Calculated properties

Ti3RuO8 (Immm, #71) by r2SCAN+rVV10 -> unit cell volume 250.3 Å³, number of formula units Z 2
Ti2Se3 (R-3, #148) by r2SCAN -> unit cell volume (hexagonal axes) 1008 Å³, number of formula units Z 9
Pb4Zr2Sb2O13 (Imm2, #44) by PBEsol -> unit cell volume 607.8 Å³, number of atoms in the cell 42
Nb2WGe2 (P4/mbm, #127) by MACE-MPA-0 (machine-learned potential) -> volume of the conventional unit cell 159.7 Å³, number of formula units Z 2
MnFeS2 (Pmn21) by r2SCAN -> unit-cell volume 166.7 Å³, number of atoms in the cell 8
ZrS3 (P2_1/m, #11) by r2SCAN+rVV10 -> volume of the conventional unit cell 167.4 Å³, number of formula units Z 2
Ti9V2Co2NiC11 (P4/mmm, #123) by r2SCAN -> volume of the conventional unit cell 253.8 Å³, number of atoms in the cell 25, volume per atom 10.15 Å³
CaIn2PbBr6 (R3, #146) by HSE06 -> unit-cell volume (hexagonal axes, 30 atoms) 1133 Å³, volume per atom 37.77 Å³
3R-MoTe2 by rVV10 -> unit cell volume (hexagonal axes, Z = 3) 239.9 Å³, volume per atom 26.65 Å³
Ba4Fe2S4I5 (I4/m, #87) by r2SCAN+rVV10 -> unit cell volume (30 atoms) 973.5 Å³
K2PbGe2Se4 (C2/m, #12) by HSE06 -> cell volume 515.7 Å³, number of formula units Z 2
CdPb3O4 (P4mm) by PBE+D3(BJ) -> volume of the unit cell 152.3 Å³, number of atoms in the cell 8, volume per atom 19.03 Å³
CoAl (R-3m) by rev-vdW-DF2 -> cell volume (hexagonal axes, 6 atoms) 72.89 Å³
YScCu2 (Fm-3m) by SCAN -> conventional cell volume (16 atoms) 300.0 Å³
TaNbSe5 (I4mm) by MACE-MPA-0 (machine-learned potential) -> cell volume V 567.1 Å³, number of atoms in the cell 14
NbMo (Imma, #74) by r2SCAN -> volume of the unit cell (Z = 4) 133.1 Å³
C1b MnAuSb by r2SCAN -> volume of the unit cell (Z = 4) 254.4 Å³
SnSi3C2Ge2 (Cm, #8) by PET-OMAD-S (machine-learned potential) -> cell volume 252.7 Å³, number of atoms in the cell 16
CuAu-ordered CuInS2 by WC -> unit-cell volume 82.99 Å³, number of formula units Z 1
MgZrCo (Cmcm, #63) by vdW-DF-cx -> unit cell volume 218.6 Å³, number of formula units Z 4
La3Pd2ZnIn3 (P-62m) by r2SCAN -> unit cell volume 219.1 Å³, number of atoms in the cell 9, volume per atom 24.34 Å³
Sc2CoGa (Fm-3m, #225) by PBEsol (remark: not the ground state) -> conventional cell volume 261.9 Å³, number of atoms in the cell 16
La2SnO (P4/nmm, #129) by HSE06 -> volume of the unit cell (8 atoms) 211.6 Å³
BaWS4 (I4_1/a, #88) by r2SCAN+rVV10 -> volume of the unit cell 676.1 Å³, number of atoms in the cell 24